Computed values

We ran r²SCAN on a (100)-oriented intermetallic ZrGa2Al surface (I-4m2) (7.7-Å-thick slab) and found that its E_vac − EF is 4.3 eV.